First-principles data

Compound; Space group; System; observed; Theory; Remark; Formation energy [eV/atom]
CeOsGe3; I4mm; -; -; DFT (r2SCAN); -; -0.5
KIn3Sb2Te2; P-4m2; -; -; DFT (LDA); doubtful: it includes the strain energy of another functional's geometry; -0.3
BaTaNO2; Imma; -; -; SevenNet-0 (machine-learned potential); -; -2.4
Ba2ScCmO6; Fm-3m; -; -; DFT (r2SCAN); -; -3.1
Ta3CrW2C3; P3m1; -; -; WC; doubtful: it includes the strain energy of another functional's geometry; -0.4
CsReH2Cl8; P-1; -; -; r2SCAN+rVV10; -; -1.1
TaVNi14; P4/mmm; -; -; DFT (r2SCAN); -; -0.1
AuCu3-type YbIn3; -; -; -; PBE+D3; -; -0.4
zinc blende CdO; -; -; CdO (fcc, Fm-3m): formation enthalpy -258.2 kJ/mol, or -1.338 eV/atom (298 K); hybrid DFT (HSE06); doubtful: it includes the strain energy of another functional's geometry; -1.0
TlAgSeS; I212121; -; -; r2SCAN+rVV10; -; -0.2
CsK3Mg2Pb2; Pm; -; -; AM05; doubtful: it includes the strain energy of another functional's geometry; -0.1
TiTaNiGe5; P4/mmm; -; -; vdW-DF; doubtful: it includes the strain energy of another functional's geometry; 0.2
Cs8I3Br5; R-3m; -; -; r2SCAN+rVV10; -; -1.9
LaMo6Se4S4; P1; -; -; DFT (r2SCAN); -; -1.0
Ba3ScRuO6; R-3c; -; -; DFT (r2SCAN); -; -2.8
Zr2WSiGe; Pmc21; 2/2 superlattice; -; PET-MAD-S 1.6 (machine-learned potential); -; -0.7